* Au4Sb4Sr in I4/m, #87: HSE06 unit cell volume (18 atoms) 501.5 Å³
* Ra2YBiO6 in C2/m: BEEF-vdW conventional cell volume 339.4 Å³, number of atoms in the cell 20, volume per atom 16.97 Å³
* H4Li2Pt in I4/mmm, #139: MS2 unit-cell volume 128.7 Å³, number of formula units Z 2
* As2MnRhSr in F222, #22: MACE-MPA-0 (machine-learned potential) volume of the conventional unit cell 406.3 Å³, number of atoms in the cell 20
* BaKS4V in P21/m, #11: PBE unit cell volume 415.9 Å³, number of formula units Z 2
* HfSe4Zr in P-3m1, #164: PET-OMAD-S+D3(BJ) (machine-learned potential) unit-cell volume 135.3 Å³, number of formula units Z 1, volume per atom 22.55 Å³
* Ti3Fe3AlSb3 in Imm2: r2SCAN volume of the unit cell 319.8 Å³, number of atoms in the cell 20, volume per atom 15.99 Å³
* Ge3PbSe3Te in P4/mmm, #123: PBEsol unit cell volume 197.2 Å³, number of atoms in the cell 8, volume per atom 24.65 Å³
* Fe4ScTi in F-43m, #216: MS1 (remark: doubtful) unit cell volume (24 atoms) 325.5 Å³
* Al2HfN4W in P3m1, #156: r2SCAN unit cell volume 157.0 Å³, number of atoms in the cell 16
* Na6AsBi in P-6m2: PBEsol volume of the unit cell 220.7 Å³, number of atoms in the cell 8
* Mg3O8V2 in P21/c, #14: r2SCAN+U unit-cell volume 348.9 Å³, number of atoms in the cell 26
* Rb2ScInO4 in P2/m: r2SCAN volume of the unit cell 120.9 Å³, number of atoms in the cell 8
* IrLa4O7 in C2/m, #12: PBEsol conventional cell volume (24 atoms) 362.5 Å³, volume per atom 15.11 Å³
* GaNi9Sc2 in P4/mmm, #123: MACE-MPA-0 (machine-learned potential) conventional cell volume 148.4 Å³, number of formula units Z 1
* zinc-blende HgTe: Stillinger-Weber (force field) cell volume V (8 atoms) 269.6 Å³
* Cl12Hg3Na2Pb in C2/m, #12: HSE06+D3 conventional cell volume (36 atoms) 955.8 Å³
* In4As3P in P-43m: MACE-MPA-0 (machine-learned potential) unit cell volume (8 atoms) 231.0 Å³
* HfSi2Ti in Cmmm, #65: PET-OMAD-S (machine-learned potential) volume of the conventional unit cell (8 atoms) 126.0 Å³
* Sn4S5Se3 in P3m1: PET-MAD-S 1.6+D3(BJ) (machine-learned potential) unit cell volume (12 atoms) 289.1 Å³, volume per atom 24.09 Å³
* AuIn2 in Fm-3m: PET-OMAD-S (machine-learned potential) unit cell volume 279.6 Å³, number of formula units Z 4
* Ti5W in R32, #155: HSE06 cell volume V (hexagonal axes) 303.5 Å³, number of atoms in the cell 18, volume per atom 16.86 Å³
* PbO-type FeTe: LDA conventional cell volume (Z = 2) 81.20 Å³, volume per atom 20.30 Å³
* alpha-As2BaZn2 in Pnma, #62: r2SCANh unit-cell volume (Z = 4) 462.8 Å³